CdZn4S2Se3(11-20) surface (space group R3m, no. 160), thickness t = 6.0 Å by mBEEF -> VBM depth below vacuum 6.25 eV
Rh2CuSn (space group P4/mmm, no. 123) by DFT (r2SCAN) -> plasma frequency ω_p 3.68 eV, square root of the mean-square Fermi velocity 3.97 ×10⁵ m/s, bulk resistivity × electron mean free path 16.4 ×10⁻¹⁶ Ω m², minimum unscreened plasma frequency 3.52 eV, largest intraband plasma frequency 3.98 eV, resistivity–mean free path product along the best axis 15.4 ×10⁻¹⁶ Ω m²
MgAu2In (space group Pmmn, no. 59) by DFT (r2SCAN) -> width of the hyperbolic region 0.00 eV, average imaginary part of the interband relative permittivity (800–2500 nm) 41
Zr2N (space group I4_1/amd, no. 141) by DFT (r2SCAN) -> compression modulus 169 GPa
BaSrAuGe2Si (space group Fmmm, no. 69) by DFT (r2SCAN) -> C11 142 GPa, C12 24.4 GPa, C13 40.3 GPa, C22 94.2 GPa, C23 21.9 GPa, C33 141 GPa
C14H10BrN3O3 (space group P1) by r2SCAN+rVV10 -> ΔE_hull 401 meV atom⁻¹, crystal binding energy relative to isolated atoms 5.07 eV atom⁻¹, volumetric mass density 1.78 g/cm³
CsN3O4(110) surface (space group Pca2_1, no. 29), outermost layer Cs, subsurface O and Cs by DFT (r2SCAN) -> specific surface energy 0.17 J/m2
CsSmZnTe3 (space group Cmcm, no. 63) by r2SCAN+rVV10 (remark: 4f levels left out) -> pressure coefficient of the band gap dE_g/dP -108 meV/GPa, theoretical band-gap deformation potential dE_g/d ln V 2.26 eV, theoretical change in the smallest direct energy gap per unit volumetric strain 1.11 eV, modulus of hydrostatic compression 20.8 GPa
TaMnIr2 (space group Pmmm), at 6 GPa by PBEsol+DMFT (remark: not the ground state) -> largest local d moment surviving at long times in the paramagnet 1.899 μ_B, maximum instantaneous local moment of a d shell 2.606 μ_B
La2AcRhO7 (space group Cmcm, no. 63) by DFT (r2SCAN) (remark: the magnetic order is undecided) -> net magnetization 0.18 Bohr magnetons per atom
TlCu3S2(100) surface (space group C2/m, no. 12), thickness t = 13.3 Å by DFT-PBEsol (remark: doubtful: the gap is so narrow that the bands may be crossed or inverted) -> theoretical direct band gap 0.270 eV
Nb5S4 (space group I4/m) by WC -> DOS near E_F (about ±0.4 eV) 0.514 states/eV per atom
Mn3Al4 (space group Immm, no. 71) by DFT (r2SCAN) -> formation enthalpy -0.18 eV atom⁻¹
Pb4ZnSe3Te2 (space group R-3m, no. 166) by r2SCAN+rVV10 -> electron effective mass 0.20 m_0
Mg2RhAg (space group P4/mmm, no. 123) by DFT (r2SCAN) -> cell volume per atom 16.3 Å³/atom
Ti2PdSn (space group P4/mmm, no. 123) by DFT (r2SCAN) -> Ti-site μ_spin magnitude (incl. SOC) 0.88 μ_B, net spin moment with SOC 2.27 μB per formula unit